* monoclinic SiP2O7, (001) facet, terminated by O over P, from the bulk band edges: HSE06 surface ionisation energy 12.1 eV
* C6H10Cu2N20 (P21/c), (010) facet, terminated by H over NH2, from the bulk band edges: HSE06 surface ionisation energy 6.2 eV
* Zn3S2Se (P31m), (10-10) surface, 17.3 Å film: r2SCAN+SOC surface ionisation energy 6.1 eV
* huntite-type TbFe3(BO3)4, (10-11) facet, terminated by 2 O over Fe, from the bulk band edges: r2SCAN+U (remark: 4f levels left out) surface ionisation energy 7.5 eV